{"compound": "zinc-blende InP", "space_group": "F-43m", "system": "+1.2% uniaxial strain along [110]", "method": "DFT (PBE)", "directionally averaged hole effective mass (harmonic mean) [m_e]": 0.087, "strain energy Es [meV atom⁻¹]": 0.954, "uniaxial stress σ (positive in tension) [GPa]": 0.982, "measured": "unstrained InP (F-43m): hole mass = 0.56 m_e (300 K)"}
{"compound": "La2ScAlO6", "space_group": "C2/m", "system": "+1.5% biaxial strain in the (100) plane", "method": "DFT (r2SCAN)", "V/N [Å3/atom]": 12.3}